{"compound": "face-centered cubic Mg", "method": "r²SCAN", "unit cell volume (4 atoms) [Å³]": 90.21}
{"compound": "W3Mo5N8", "space_group": "P-6m2", "method": "PET-OMAD-S (machine-learned potential)", "cell volume V [Å³]": 158.4, "number of formula units Z": 1, "volume per atom [Å³]": 9.899}
{"compound": "GeSiO4", "space_group": "Cmmm", "method": "rigid-ion Morse (force field)", "volume of the conventional unit cell [Å³]": 106.4, "number of formula units Z": 2}
{"compound": "V2ReRu", "space_group": "Fm-3m", "method": "GGA-PBE", "volume of the conventional unit cell (Z = 4) [Å³]": 221.0}
{"compound": "LuTaO4", "space_group": "Cmc21", "method": "r²SCAN", "unit cell volume [Å³]": 313.4, "number of formula units Z": 4, "volume per atom [Å³]": 13.06}
{"compound": "CoNi5", "space_group": "P-62m", "method": "GGA-PBEsol", "unit cell volume (6 atoms) [Å³]": 62.45, "volume per atom [Å³]": 10.41}
{"compound": "LiH", "space_group": "Fm-3m", "method": "SevenNet-l3i5 (machine-learned potential)", "unit cell volume (Z = 4) [Å³]": 64.37}
{"compound": "HfSn2Se6", "space_group": "R-3", "method": "rVV10", "cell volume V (hexagonal axes, 27 atoms) [Å³]": 726.7}